With LDA, we obtain for F6 Li1 Pt1 Rb1 (space group P312, no. 149) a volume per atom of 15 A^3/atom.
Calculations on Ag1 F2 Ni1 (space group R-3m, no. 166) with r²SCAN yield an avg. spin mag. moment per Ni (own + induced) of 1.96 μ_B.
With r2SCAN + spin-orbit coupling, we obtain for holes in F14 Mg3 Sr4 (space group P-62m, no. 189) (remark: The holes are so heavy that they may hop rather than move in bands, which the calculation assumes) a highest power factor normalised by the relaxation time at 300 K of 6.0 ×10¹⁰ W/(m K² s), a highest power factor normalised by the relaxation time at 600 K of 7.0 ×10¹⁰ W/(m K² s) and a highest power factor normalised by the relaxation time at 900 K of 6.9 ×10¹⁰ W/(m K² s).
Calculations on In3 Mg6 Ni1 (space group Pnnm, no. 58) with r²SCAN yield an imaginary part of the dielectric constant due to interband transitions at 3 eV of 9.1 and an imaginary part of the dielectric constant due to interband transitions at 5 eV of 2.0.
Calculations on Ca2 Te3 Y1 (space group P4/nmm, no. 129) with PBEsol with the coupling to phonons yield a Sommerfeld constant γ of 4.32 mJ/(mol K²).
With ωB97X, we obtain for Ba1 F6 V1 (space group R-3m, no. 166) a calculated band gap E_g of 8.9 eV.
With HSE06 + spin-orbit coupling, we obtain for BaAu2SnSeS3 (space group P1) a conductivity-to-relaxation-time ratio (undoped, most conductive direction, 900 K) of 0.00068 ×10¹⁸ per Ω m s, an undoped σ/τ along the second-best conducting axis at 900 K of 0.00050 ×10¹⁸ per Ω m s and a smallest principal value of intrinsic σ/τ at 900 K of 0.00049 ×10¹⁸ per Ω m s.
Calculations on K4CaZn3F12 (space group Im-3m) with r²SCAN yield a V_zz at the K nucleus of 1.06 ×10²¹ V/m², an EFG asymmetry parameter η at the K site of 0.00, a magnitude of C_Q(K) of 1.54 MHz, a K NQR frequency ν_NQR (highest line) of 0.772 MHz, a V_zz at the Ca nucleus of 0.00 ×10²¹ V/m² and a V_zz at the Zn nucleus of -3.27 ×10²¹ V/m².
With r2SCAN+rVV10 shifted to the HSE06 gap, we obtain for C6H10GdN3O11P2 (space group C2/c, no. 15) a refractive index along the b axis at 589 nm of 1.61, a refractive index (589 nm, 11° from c) of 1.65 and a n(589 nm) at 29° from the a axis of 1.73.
Calculations on Cd1 Hg1 Te4 Zn2 (space group Cm, no. 8) (uniaxially strained by +1% along [100]) with r²SCAN yield a lowest optical-branch frequency at the BZ center (negative for an imaginary mode) of 24.70 cm^-1.
With r²SCAN, we obtain for Al1 Hf3 In2 Pd1 Pt2 (space group Amm2, no. 38) a mean Bader atomic volume of hafnium of 14.2 Å^3, a mean Bader atomic volume of palladium of 23.5 Å^3, a mean Bader atomic volume of platinum of 27.1 Å^3, a mean Bader atomic volume of indium of 19.4 Å^3 and a mean Bader atomic volume of aluminum of 7.9 Å^3.
With r²SCAN, we obtain for N6 Ta5 (space group P6_3/mcm, no. 193) (temp. 600 K) (remark: metallic, and in good metals electrons carry most of the heat; by r2SCAN, their part is 5.3 W/(m K) at 300 K; the lattice part leaves out scattering by electrons, so may be too high) a lattice thermal conductivity (κ_l) along [100] of 5.1 W/m·K, a lattice thermal conductivity along [010] of 5.1 W/m·K and a κ_lat (c axis) of 3.8 W/m·K.
Calculations on Co8 Mo1 (space group I4/mmm, no. 139) with r²SCAN yield a net magnetization of 1.51 T and a spin polarisation at the Fermi level of -7 %.
Calculations on Ba1 Ge2 La1 Zn2 (space group P-3m1, no. 164) with r²SCAN yield an average Bader charge of Ba of 1.25 e, an average Bader charge of La of 1.50 e, an average Bader charge of Zn of -0.22 e and an average Bader charge of Ge of -1.15 e.
Calculations on Hf3 O8 Zr1 (space group P1, no. 1) with r²SCAN yield an incompressibility of 218 GPa.
With r²SCAN, we obtain for Al1 C1 Sc1 Zr2 (space group P4/mmm, no. 123) (remark: metallic, and in good metals electrons carry most of the heat) a K/G of 1.36, a v_l of 7.32 km s⁻¹, a transverse sound velocity of 4.46 km s⁻¹, a mean sound speed of 4.93 km s⁻¹, a θ_D of 557 K and a theoretical minimum κ_L of 1.3 W/m·K.
With r2SCAN + spin-orbit coupling, we obtain for Ag2 O4 P1 Rb1 (space group I-42m, no. 121) a spin splitting ΔE_VB of 0.00 meV and a spin splitting of the conduction band of 0.00 meV.
Calculations on Mo2 O6 W1 (space group P4_2/mnm, no. 136) with r2SCAN+U yield a volume per atom of 12 A^3/atom.
Calculations on Al10 Au5 Gd2 Si2(001) (space group I4/mmm, no. 139) (terminated by Gd over Si) with r²SCAN yield a WF of 2.8 eV.
Calculations on Cs1 Na1 O3 Pb1 (space group Cmcm, no. 63) with r²SCAN yield a valence-band separation E_v1 − E_v2 of 0.00 eV.
Calculations on potassium aurate(III) (KAuO2) (space group Pmmm, no. 47) with r²SCAN yield an electron density-of-states effective mass of 1.7 m_e, a CB effective density of states at 300 K of 5.4e+19 per cm³, an E_CB2 − E_CB1 of 3.91 eV, a m_h* of 1.9 m_e, a hole DOS mass m_dh of 2.0 m_e and an effective density of states at the valence band edge at 300 K of 7e+19 per cm³.
Calculations on Al2 Co9 V1 (space group P4/mmm, no. 123) with r²SCAN yield a density ρ of 7.75 g cm⁻³.
With r2SCAN+rVV10, we obtain for Bi2 Mn2 Pd1 (space group C2/m, no. 12) a density ρ of 9.94 g cm⁻³, a ΔE vs. competing phases of 273 meV per atom, a cohesion energy of 3.26 eV atom⁻¹ and a density of states at the Fermi energy of 0.57 per eV per atom.
With r2SCAN + spin-orbit coupling, we obtain for holes in B12 Cl1 H12 Rb3 (space group R-3m, no. 166) (remark: The holes are so heavy that they may hop rather than move in bands, which the calculation assumes) a thermoelectric power at 900 K and a carrier density of 1e+18 cm⁻³ of 833 μV K⁻¹, a thermoelectric power at 900 K and a carrier density of 1e+19 cm⁻³ of 634 μV K⁻¹, a thermoelectric power at 900 K and a carrier density of 1e+20 cm⁻³ of 436 μV K⁻¹ and a thermoelectric power at 900 K and a carrier density of 1e+21 cm⁻³ of 236 μV K⁻¹.
With r2SCAN+rVV10, we obtain for Ba1 Ga2 S6 Sn1 (space group C2/c, no. 15) an energy above the convex hull of 81 meV per atom, a cohesion energy of 4.08 eV atom⁻¹, a density ρ of 4.12 g cm⁻³ and a DFT+SOC formation energy of -1.060 eV atom⁻¹.
With r2SCAN+U, we obtain for Fe3 O6 Ti1 (space group Pna2_1, no. 33) an incompressibility of 168 GPa.
With r²SCAN, we obtain for As1 Co1 O3 Sc1 Sr2 (space group P4/nmm, no. 129) a Sr 4d PDOS at E_F (states/eV/Sr atom) of 0.055, a Co 3d PDOS at E_F (states/eV/Co atom) of 0.53, a Sc 3d PDOS at E_F (states/eV/Sc atom) of 0.011, an As 4s PDOS at E_F (states/eV/As atom) of 0.008, an As 4p PDOS at E_F (states/eV/As atom) of 0.27 and an O 2p PDOS at E_F (states/eV/O atom) of 0.005.
Calculations on Be2 S1 Se1 (space group I-42d, no. 122) (16 GPa) with r²SCAN yield a lowest optical-branch frequency at the BZ center (negative for an imaginary mode) of 165.6 cm^-1, an average ε_∞ of 5.544, an isotropically averaged refractive index n(λ → ∞) of 2.354 and a Δn (n_e − n_o) of 0.000.
With r2SCAN with HSE06 band edges, we obtain for interstitial O in Cu2WO4 (space group P-1) (remark: further charges may be stable) a zero-phonon energy for hole capture at a centre of charge -2 of 1.50 eV, a lattice relaxation energy for hole capture by the -2 charge state of 0.36 eV, an E_em (radiative h⁺ capture, initial charge -2) of 1.14 eV and a spectral width of the emission at T = 300 K (h⁺ capture, initial q = -2) of 0.33 eV.
With r²SCAN, we obtain for Co5 Ga1 S8(111) (space group F-43m, no. 216) a surface energy of 0.9 J/m².
With r²SCAN, we obtain for CuAu8Si2 (space group Immm) a Cu 3d PDOS at E_F (states/eV/Cu atom) of 0.11, an Au 5d PDOS at E_F (states/eV/Au atom) of 0.094 and a Si 3p PDOS at E_F (states/eV/Si atom) of 0.41.
Calculations on Ag2 Au1 Ca1 (space group P2_1/c, no. 14) with r²SCAN yield an intraband plasma frequency of 4.04 eV, a r.m.s. Fermi speed of 6.47 ×10⁵ m/s, a figure of merit ρ_0λ of 20.4 ×10⁻¹⁶ Ω m², a minimum unscreened plasma frequency of 3.46 eV, a largest principal plasma frequency of 4.75 eV and a ρλ product along the best axis of 14.9 ×10⁻¹⁶ Ω m².